* Y2Ga2Al [Immm]: r2SCAN magnetisation μ0M 0.059 T, spin polarization ratio at the Fermi level 1 %
* CsHgZnF6 [Imma]: r2SCAN magnetisation μ0M 0.072 T, spin polarization ratio at the Fermi level -68 %